First-principles data

HSE06 gives CaGa2Sb2O7 (space group R32, no. 155) a calculated minimum direct energy gap of 4.52 eV, a calculated electronic band gap Eg with SOC included of 4.25 eV and a calculated direct band gap with SOC of 4.51 eV. r2SCAN predicts that MgZnF4 (space group I-4m2, no. 119) has a calculated minimum direct energy gap of 6.41 eV. HSE06 gives BaSrO2 (space group R-3m, no. 166) a calculated minimum direct energy gap of 4.00 eV and a calculated electronic band gap Eg with SOC included of 3.94 eV. HSE06 gives C7H6BFO2 (space group P-1, no. 2) a calculated minimum direct energy gap of 5.16 eV and a calculated electronic band gap Eg with SOC included of 4.99 eV. HSE06 gives K2TiSeS2 (space group Cmcm, no. 63) a calculated minimum direct energy gap of 1.85 eV and a calculated electronic band gap Eg with SOC included of 1.85 eV. HSE06 gives C14H16CuN6S2 (space group Cmc21) a calculated minimum direct energy gap of 3.16 eV. HSE06 gives HgPuO4 (space group P21/c, no. 14) a calculated minimum direct energy gap of 2.41 eV. HSE06 predicts that Mg2CdZn2Te5 (space group I-4m2, no. 119) has a calculated minimum direct energy gap of 2.33 eV. HSE06 predicts that CdI2-type silicon disulfide has a calculated minimum direct energy gap of 2.86 eV. HSE06 predicts that In2(CN2)3 (space group R-3c, no. 167) has a calculated minimum direct energy gap of 3.37 eV and a calculated electronic band gap Eg with SOC included of 3.37 eV. r2SCAN predicts that Tb2MgS4 (space group Cmc21, no. 36) (remark: 4f levels left out) has a calculated minimum direct energy gap of 2.07 eV. HSE06 predicts that Na3OI (space group Pm-3m) has a calculated minimum direct energy gap of 3.48 eV, a calculated electronic band gap Eg with SOC included of 3.43 eV and a calculated direct band gap with SOC of 3.43 eV.